Simulation summary

With DFT (r2SCAN), we obtain for TiRhPtIn(101) surface (I-4m2) (terminated by half a layer of Rh over In) a vacuum work function of 4.3 eV.
Calculations on Ba2Ag6In (P-3m1) with DFT (r2SCAN) yield a mean atomic volume of 25 Å^3/atom.
Calculations on NiIn4 (I4/mmm) with DFT (r2SCAN) yield a formation energy from the elements of 0.0 eV atom⁻¹.
With DFT-PBEsol, we obtain for CdCuZn2O4 (P2/m) a formation energy from the elements of -1.0 eV atom⁻¹.